Computed values

formula	space group	method	states at Fermi level with spin-orbit coupling [per eV per atom]	cohesive energy with spin-orbit coupling [eV/atom]
tetragonal ZnIr3Sc2Si4	No. 115	DFT-r2SCAN	0.49	5.57